Q: What does r2SCAN give for the (111) surface of Tm2O3 (space group Ia-3) (ending in 3 O over 3 O and 3 O, from the bulk band edges) (remark: 4f levels left out)?
A: The CBM depth below vacuum is 1.77 eV.

Task: estimate the HSE06 result for cubic sodium aluminum hexahydride (100) (outermost layer NaAlH4, subsurface H, from the bulk band edges).
Answer: CBM depth below vacuum 0.92 eV